DFT results

Ac2MgO6Si in Fm-3m was studied in DFT-r2SCAN, where its unit-cell volume equals 466.8 Å³ and its number of formula units Z equals 4.
Within optB88-vdW, HLi in Fm-3m is found to have a unit cell volume (8 atoms) of 64.16 Å³.
ordered Cd0.75Hg0.25S0.25Te0.75 in R3m was studied in PET-MAD-S 1.6 (machine-learned potential), where its unit cell volume (hexagonal axes, 24 atoms) equals 784.5 Å³.
ordered CsCl0.75Br0.25 in I4/mmm was studied in DFT-HSE06, where its conventional cell volume equals 722.6 Å³ and its number of atoms in the cell equals 16.
PRhSb in P21/c was studied in DFT-r2SCAN, where its cell volume V equals 222.0 Å³, its number of atoms in the cell equals 12 and its volume per atom equals 18.50 Å³.
Within EAM (force field), MoCoNi2 in P4/mmm is found to have a unit-cell volume of 47.98 Å³, a number of formula units Z of 1 and a volume per atom of 11.99 Å³.
Within DFT (LDA), TiV in Cmmm is found to have a cell volume V (Z = 2) of 56.16 Å³.
Within DFT-PBE, InNi2Zr2 in P4/mbm is found to have a volume of the conventional unit cell (Z = 2) of 174.3 Å³.
Ge2Se3Sn in P3m1 was studied in DFT-PBEsol, where its unit cell volume equals 139.1 Å³ and its number of atoms in the cell equals 6.
CsNiPdF6 in C2 was studied in r2SCAN+U, where its volume of the unit cell (Z = 2) equals 330.1 Å³.
Co4Fe3Pd4Pt in Pmm2 was studied in DFT (LDA), where its volume of the conventional unit cell (Z = 1) equals 146.8 Å³ and its volume per atom equals 12.23 Å³.
Within GFN1-xTB (tight binding), CdPb3Se3Te in R3m is found to have a conventional cell volume (hexagonal axes) of 688.0 Å³ and a number of atoms in the cell of 24.
AuF2Sb in P-1 was studied in r2SCAN+rVV10, where its volume of the conventional unit cell equals 837.1 Å³ and its number of atoms in the cell equals 48.
Within MACE-MPA-0 (machine-learned potential), TaNbCN in C2/m is found to have a unit cell volume (16 atoms) of 178.5 Å³.
Within PET-OMAD-S (machine-learned potential), Mo2NZr in P4/nmm is found to have a cell volume (Z = 2) of 109.5 Å³.
InSc2 in P63/mmc was studied in MACE-MPA-0 (machine-learned potential), where its unit-cell volume (6 atoms) equals 140.0 Å³.